1. CeCuSn (space group No. 186): r2SCAN meta-GGA states at the Fermi level 0.046 per eV per atom
2. BaNi2(AsO4)2 (space group No. 148): r2SCAN+U highest phonon frequency 906 cm-1, mean phonon frequency 376 cm-1, Debye temperature of the mean phonon frequency 722 K, widest phonon gap 248 cm-1, zero point energy 70.0 meV/atom, isochoric specific heat at 298 K 0.454 J/(g K)
3. KV(HPO3)2 (space group No. 36), neutral P monovacancy, Wyckoff position 4a at (0, 0.5, 0.85), P-rich limit: r2SCAN+U unrelaxed formation energy 13.12 eV, change of net moment -3 μB
4. BaCoSi2 (space group No. 59): r2SCAN meta-GGA absorption of a small sphere in water (400 to 700 nm) 20 μm²/μm³, absorption of a small sphere in water (700 to 1350 nm) 4.9 μm²/μm³